Calculated properties

Al2CTe (space group I-42d) | PET-OMat-S (machine-learned potential) | lowest ω_opt(Γ) (< 0 if imaginary) 116.6 1/cm | orientation-averaged phonon thermal conductivity at 300 K 16.06 W m-1 K-1 | lattice thermal conductivity perpendicular to the c axis at 300 K 15.92 W m-1 K-1 | c-axis lattice thermal conductivity at 300 K 16.35 W m-1 K-1 | isotropic average of the lattice thermal conductivity tensor at 300 K in the absence of isotopic disorder 17.03 W m-1 K-1
Ti2N2O (space group I4/mmm) | DFT-r2SCAN | lowest ω_opt(Γ) (< 0 if imaginary) 207.5 1/cm | average electronic part of the relative permittivity 7.989 | polarization-averaged long-wavelength refractive index 2.826
Sr2OS (space group R-3m), in the Ba2OS lattice | DFT-PBEsol (remark: doubtful: two programs disagree under PBEsol) | lowest ω_opt(Γ) (< 0 if imaginary) -60.71 1/cm
ordered K0.5Na0.5CuSe (space group P-3m1), biaxial ε∥ = -2%, (0001) plane | DFT-r2SCAN | lowest ω_opt(Γ) (< 0 if imaginary) 51.46 1/cm
SrCdSbH (space group P3m1) | DFT-PBEsol | lowest ω_opt(Γ) (< 0 if imaginary) 94.57 1/cm
c-boron nitride, +3.6% axial strain along [001] at fixed cross-section | AM05 | lowest ω_opt(Γ) (< 0 if imaginary) 990.1 1/cm
AuCuIn2Te4 (space group I-42m), in the AgCuIn2Te4 lattice | PET-OMat-S (machine-learned potential) | lowest ω_opt(Γ) (< 0 if imaginary) 21.19 1/cm
MgYAlGe2 (space group P3m1) | PET-OMat-S (machine-learned potential) | lowest ω_opt(Γ) (< 0 if imaginary) 110.7 1/cm